tetragonal Ca₂AgGa₇ (#115) by r2SCAN => energy of formation -0.41 eV/atom
MoPt5 (P-62m) by optB88-vdW (remark: doubtful: it includes the strain energy of another functional's geometry) => energy of formation -0.15 eV/atom
triclinic C₆H₁₂CaN₄O₉S₂ (#2) by r2SCAN+rVV10 => energy of formation -0.78 eV/atom
monoclinic ZnNiSb₂S₅ (#13) by r2SCAN+rVV10 => energy of formation -0.36 eV/atom
tetragonal SrAg₅Bi₃ (#129) by r2SCAN => energy of formation -0.14 eV/atom
monoclinic Ga₄As₄H₄IBr₃ (#6) by r2SCAN+rVV10 => energy of formation -0.39 eV/atom
trigonal BaMgO₂ (#152) by HSE06 => energy of formation -2.63 eV/atom
monoclinic Na₂Pb₃PaSe₆ (#12) by r2SCAN+rVV10 => energy of formation -1.11 eV/atom
orthorhombic Zr₃MoN₆ (#36) by r2SCAN => energy of formation -1.38 eV/atom
tetragonal RuAl₂ (#139) by optPBE-vdW => energy of formation -0.66 eV/atom
monoclinic Cs₂BaSn₂Se₄ (#12) by r2SCAN+rVV10 => energy of formation -1.27 eV/atom
ZrRu4Sn3 (I4/mmm) by r2SCAN => energy of formation -0.36 eV/atom
TlMgAsI6 (P312) by r2SCAN+rVV10 => energy of formation -0.61 eV/atom
tetragonal Ca₂Pt₄Zn₃Ga (#115) by r2SCAN => energy of formation -0.81 eV/atom
hexagonal ErZn₃P₃ (#194) by r2SCAN => energy of formation -0.75 eV/atom
NbRhNi2 (P4/mmm) by r2SCAN+rVV10 => energy of formation -0.37 eV/atom